First-principles data

AgMn$_2$Nb$_3$ in P4/mmm by SevenNet-0 (machine-learned potential) → largest normal-mode wavenumber at the simulation cell's Brillouin-zone center 236.3 cm^-1